r2SCAN meta-GGA predicts that SrMg6In4 in P-6m2, #187 has a nearest neighbours (Mg–In) of 2.89 Å and a nearest neighbours (Sr–In) of 3.70 Å.
r2SCAN+U predicts that MnTaO4 in P2/c, #13 has a nearest neighbours (Mn–O) of 1.89 Å and a nearest neighbours (Ta–O) of 1.93 Å.
r2SCAN meta-GGA predicts that Ti2Pt2Cu2ZnAl in P-4m2, #115 has a nearest neighbours (Pt–Al) of 2.61 Å, a nearest neighbours (Ti–Pt) of 2.61 Å, a nearest neighbours (Cu–Zn) of 2.62 Å and a nearest neighbours (Ti–Cu) of 2.62 Å.
r2SCAN+rVV10 gives Cs2PdICl3 in Amm2, #38 a nearest neighbours (Pd–Cl) of 2.32 Å, a nearest neighbours (Pd–I) of 2.60 Å and a nearest neighbours (Cs–Cl) of 3.47 Å.
r2SCAN+rVV10 predicts that K3NaU2S6 in C2/m, #12 has a nearest neighbours (U–S) of 2.72 Å, a nearest neighbours (Na–S) of 2.91 Å and a nearest neighbours (K–S) of 3.07 Å.
r2SCAN+rVV10 gives C12H12CdI2N6 in P-1 a nearest neighbours (C–H) of 1.08 Å, a nearest neighbours (C–N) of 1.30 Å, a nearest neighbours (Cd–N) of 2.43 Å and a nearest neighbours (Cd–I) of 2.89 Å.
r2SCAN+rVV10 predicts that NaGa2PaBr8 in P2/m, #10 has a nearest neighbours (Pa–Br) of 2.68 Å, a nearest neighbours (Ga–Br) of 2.74 Å and a nearest neighbours (Na–Br) of 2.95 Å.
r2SCAN meta-GGA gives MgZnS2 in Cm, #8 a nearest neighbours (Zn–S) of 2.34 Å and a nearest neighbours (Mg–S) of 2.43 Å.
r2SCAN+rVV10 predicts that RbInPu2Br8 in P2/m, #10 has a nearest neighbours (Pu–Br) of 2.81 Å, a nearest neighbours (In–Br) of 3.21 Å and a nearest neighbours (Rb–Br) of 3.32 Å.
r2SCAN+rVV10 gives PdPtBi6 in R-3 a nearest neighbours (Pt–Bi) of 2.77 Å and a nearest neighbours (Pd–Bi) of 2.79 Å.
r2SCAN meta-GGA predicts that Mg2ScNpN4 in P2/m, #10 has a nearest neighbours (Np–N) of 2.12 Å, a nearest neighbours (Sc–N) of 2.20 Å and a nearest neighbours (Mg–N) of 2.25 Å.
r2SCAN+rVV10 gives Rb3Ho2BiS6 in C2/m a nearest neighbours (Ho–S) of 2.75 Å, a nearest neighbours (Bi–S) of 2.83 Å and a nearest neighbours (Rb–S) of 3.25 Å.
r2SCAN meta-GGA gives Sc3Mg4Pd4 in Immm, #71 a nearest neighbours (Mg–Pd) of 2.69 Å and a nearest neighbours (Sc–Pd) of 2.74 Å.
r2SCAN meta-GGA gives MgPt2Cu in I4/mmm, #139 a nearest neighbours (Mg–Pt) of 2.70 Å and a nearest neighbours (Pt–Cu) of 2.70 Å.
r2SCAN meta-GGA gives BiMoO4Cl in C2/m, #12 a nearest neighbours (Mo–O) of 1.74 Å, a nearest neighbours (Bi–O) of 2.23 Å and a nearest neighbours (Bi–Cl) of 2.63 Å.
r2SCAN meta-GGA predicts that TiZn3 in P63/mmc, #194 has a nearest neighbours (Zn–Zn) of 2.67 Å and a nearest neighbours (Ti–Zn) of 2.70 Å.